Simulation summary

SnSrGeO$_5$ (C2/c), evaluated at temperature T = 600 K | r2SCAN meta-GGA | lattice contribution to the thermal conductivity: 2.3 W/m·K | isotopically pure κ$_{ph}$: 2.3 W/m·K | polycrystalline lattice thermal conductivity (100 nm grain size): 2.0 W/m·K | lattice heat diffusivity: 0.82 mm²/s | ρc_v: 2.82 MJ/(m³ K) | heat-capacity-weighted mean anharmonic linewidth relative to frequency (%): 5.1
C12H20Cl2ORuS (P-1) | HSE06 hybrid DFT | calculated minimum direct band gap: 3.65 eV | calculated band gap including spin-orbit coupling: 3.61 eV
AuRbCsSb (P2$_1$/m) | r2SCAN+SOC | spin-orbit-induced spin splitting in the valence band: 0.00 meV | VB spin-splitting coefficient α: 0.00 eV Å | conduction-band spin splitting: 0.00 meV | SOC-induced spin-splitting parameter α (conduction band): 0.00 eV Å
CdSb4O9 (P2/c) | r2SCAN meta-GGA | κ$_L$ along a at 300 K (BTE, r2SCAN): 2.41 W/m·K | κ$_{lat}$,b (300 K, BTE, r2SCAN): 2.30 W/m·K | c-axis lattice thermal conductivity at 300 K from the Boltzmann transport equation with r2SCAN: 3.52 W/m·K | phonon mean free path at which the normalized cumulative κ$_L$ reaches 0.5 (BTE with r2SCAN, T = 300 K): 42.8 nm | Tr(κ$_L$)/3 of the isotopically pure material at 300 K (BTE, r2SCAN functional): 2.76 W/m·K | fractional four-phonon contribution to the inverse lifetime of heat-carrying phonons at 300 K from Boltzmann transport theory at the r2SCAN level: 7.5 %
TiBaGe$_2$O$_7$ (C2), evaluated at temperature T = 300 K | r2SCAN meta-GGA | phonon frequency below which 50% of the heat is carried for a grain size of 100 nm: 83 cm-1 | phonon frequency below which 90% of the heat is carried for a grain size of 100 nm: 312 cm-1
Cu$_2$SiSe$_3$ (Cc), (010) facet, 5.8 Å thick film | DFT (PBEsol) | surface energy: 0.3 J/m²
BaCu2S2 (I4/mmm) | HSE06 hybrid DFT | calculated HOMO-LUMO gap: 1.469 eV
In$_2$RhLa$_5$ (Pbam) | r2SCAN meta-GGA | mean interband ε″ (800–2500 nm): 39
BeCN$_2$ (I-4m2) | r2SCAN meta-GGA | net magnetization: 0.0 μB/atom
CuCoZr$_6$ (I4/mmm) | r2SCAN+SOC | m$_{orb}$(Co) for M ∥ c: 0.056 μB | orbital moment μ$_L$ of Co for spins parallel to the a axis: 0.057 μB
tetragonal BaS$_3$(101)/monoclinic Zn$_3$Mo$_2$O$_9$(001) heterointerface | r2SCAN+rVV10 with HSE06 band edges | valence band lineup (BaS$_3$ measured from Zn$_3$Mo$_2$O$_9$): 1.67 eV | conduction band lineup (BaS$_3$ measured from Zn$_3$Mo$_2$O$_9$): -0.278 eV
CuIrSr$_2$C (P4/mmm) | DFT (PBEsol) (remark: without LO-TO splitting) | ω$_{max}$(Γ): 778 cm-1